Calculated properties

Task: estimate the r²SCAN result for trigonal BaLaZn2Si2 in P-3m1, #164 ((0001)-plane biaxial strain: +2%).
Answer: mean atomic volume 25.3 Å³ per atom